{"compound": "Al2CoFeIr2Mn2", "space_group": "#115", "method": "DFT-PBEsol", "unit cell volume [Å³]": 98.91, "number of atoms in the cell": 8}
{"compound": "rock-salt AsGa", "method": "PBE+D3(BJ)", "unit cell volume [Å³]": 150.3, "number of atoms in the cell": 8}
{"compound": "Si5Ge3", "space_group": "P-43m", "method": "Tersoff (force field)", "unit cell volume (8 atoms) [Å³]": 167.6}
{"compound": "Sr2CaMgO4", "space_group": "I-4m2", "method": "SG4", "unit cell volume (Z = 2) [Å³]": 230.9}